First-principles data

## AgAl2Te3I (Cm)
r²SCAN+rVV10 results
shortest Al–I bond length: 2.55 Å
shortest Al–Te bond length: 2.60 Å
shortest Ag–Te bond length: 2.72 Å